[r²SCAN+rVV10] SnCePN in #166: density = 5.98 g/cm³, energy above competing phases = 90 meV/atom, cohesive energy = 5.10 eV/atom
[r²SCAN] MgAgLiS₂ in #156: density = 3.63 g/cm³, energy above competing phases = 100 meV/atom, cohesive energy = 3.48 eV/atom
[r²SCAN] PdCu2Zn in P4/mmm: density = 9.72 g/cm³, energy above competing phases = 24 meV/atom, cohesive energy = 3.61 eV/atom, states at Fermi level = 0.20 per eV per atom
[r²SCAN+D4] LiCd2BrCl4 in P3m1: density = 3.79 g/cm³, energy above competing phases = 31 meV/atom
[r²SCAN] SnNi₃ in #194: density = 9.77 g/cm³, energy above competing phases = 8 meV/atom, cohesive energy = 4.43 eV/atom, states at Fermi level = 0.51 per eV per atom
[r²SCAN] NaLi2Mg2F7 in I4/mmm: density = 2.87 g/cm³, cohesive energy = 4.59 eV/atom
[r²SCAN+U] maricite-type VMnAgO₄: density = 5.26 g/cm³, energy above competing phases = 11 meV/atom
[GGA-PBE] Ni₄ZrAs₂ in #136: density = 8.36 g/cm³, energy above competing phases = -48 meV/atom, cohesive energy = 5.00 eV/atom, states at Fermi level = 0.98 per eV per atom
[r²SCAN] Al₂ZnPt₂Si in #115: density = 8.91 g/cm³, cohesive energy = 4.86 eV/atom, states at Fermi level = 0.366 per eV per atom
[r²SCAN+D4] PH₅F₄ in #8: density = 1.82 g/cm³
[r²SCAN] Be₂Ir₂Zr in #139: density = 11.98 g/cm³, cohesive energy = 6.22 eV/atom, states at Fermi level = 0.29 per eV per atom
[r²SCAN] KTaO₄H₂ in #40: density = 5.48 g/cm³, energy above competing phases = 21 meV/atom, cohesive energy = 5.31 eV/atom
[r²SCAN] zinc carbodiimide (ZnCN₂) in #15: density = 3.46 g/cm³, energy above competing phases = 42 meV/atom, cohesive energy = 4.77 eV/atom
[r²SCAN+rVV10] Ba(OH)₂·H₂O in #6: density = 3.83 g/cm³, energy above competing phases = 23 meV/atom, cohesive energy = 4.15 eV/atom; vs experiment: Ba(OH)2(H2O) (phase not stated): density = 3.743 g/cm³ (powder, relative density)
[r²SCAN] InNiY in #189: density = 7.26 g/cm³, cohesive energy = 4.27 eV/atom, states at Fermi level = 0.88 per eV per atom
[r²SCAN] mercury difluoride (HgF₂) in #62: density = 10.19 g/cm³, energy above competing phases = 9 meV/atom, cohesive energy = 2.35 eV/atom; vs experiment: HgF2 (Fm-3m): cohesive energy = 2.25 eV per atom (heats of formation)